ordered Si0.5Sn0.5 (space group P6_3mc) (+2.25% (0001) biaxial strain, out-of-plane dimension fixed) was studied in AM05, where its ΔE vs. the undeformed cell equals 11.51 meV/atom and its mean in-plane stress σ∥ (positive = tensile) equals 2.988 GPa.

Within PBEsol, CaMgTl2 (space group Fm-3m) is found to have a mean atomic volume of 25.3 Å³ per atom.

HgLi2Br4 (space group Pmn2_1) was studied in r2SCAN+rVV10, where its piezoelectric d coefficient for hydrostatic loading equals 2.9 pC/N, its algebraically smallest principal piezoelectric strain constant under a polar-axis field equals -20.1 pC/N, its largest shear component of the piezoelectric tensor dij equals 46.7 pC/N and its maximum thickness-shear electromechanical coupling coefficient k² equals 14.0 %.

Within r²SCAN, AlLaGe (space group I4_1md) ((001) biaxial strain, ε = +2.4%) (remark: doubtful) is found to have a free-carrier plasma energy averaged over all directions of 1.917 eV, a c-axis unscreened plasma energy of 1.597 eV, a mean ρ0 × λ over crystal directions of 64.37 10⁻¹⁶ Ω m² and an out-of-plane (c-axis) ρλ product of 91.03 10⁻¹⁶ Ω m².